Calculated properties

Crystal & Space group & Case & Functional & Remark & Result \\
\hline
LaNiO2 & P4/mmm & at 5 GPa & PBEsol+DMFT & - & electronic specific-heat coefficient γ 27.608 mJ/(mol K²) \\
SiAlO$_{x}$N$_{y}$ glass (Si:Al = 87:13, O:N = 39:61) & - & - & r2SCAN+rVV10 & a learned potential made the glass & phonon entropy S$_{ph}$ (T = 300 K) 1.34 k_B per atom; zero point energy E$_{ZP}$ 108 meV atom⁻¹ \\
Nb6RuZn & I4/mmm & - & r2SCAN & - & convex hull distance ΔE$_{hull}$ 103 meV atom⁻¹; E$_{coh}$ per atom 5.87 eV/atom; Fermi-level density of states 0.73 per eV per atom; bare Sommerfeld coefficient 13.76 mJ/(mol K²); ρ$_{calc}$ 8.84 g/cm3 \\
Cd$_{2}$InVAs$_{4}$ & I$\bar{4}$, tetragonal & (001) plane strained biaxially by -0.75% & PBEsol+DMFT & - & electronic specific-heat coefficient γ 1.616 mJ/(mol K²) \\